Task: estimate the MACE-MPA-0 (machine-learned potential) result for LaGe3 (space group #221).
Answer: volume of the unit cell (4 atoms) 88.20 Å³ and volume per atom 22.05 Å³